r2SCAN+U+rVV10 shifted to the HSE06 gap gives Rb2CoI4 (P2_1/m, monoclinic) a refractive index at 589 nm for light polarized at 48° to a of 1.89, a RI at 589 nm (28° from the c axis) of 1.90 and an index of refraction at 589 nm for light polarized almost perpendicular to the ac-plane of 1.91. r2SCAN+rVV10 predicts that 6H SiC(10-10) covered by Fm-3m MgO(100) (remark: this method missed its lab check) has an Ev(film) - Ev(substrate) of -0.97 eV and an Ec(film) - Ec(substrate) of 2.45 eV. r2SCAN gives Ti2VNi9 (P4/mmm, tetragonal) a mean ε2 over 800–2500 nm (interband only, no Drude term) of 36. r2SCAN gives FePdSi (P4/nmm, tetragonal) a Fermi-level DOS projected onto Fe 3d orbitals (per eV per Fe atom) of 0.44, a Fermi-level DOS projected onto Pd 4d orbitals (per eV per Pd atom) of 0.087 and a Fermi-level DOS projected onto Si 3p orbitals (per eV per Si atom) of 0.11.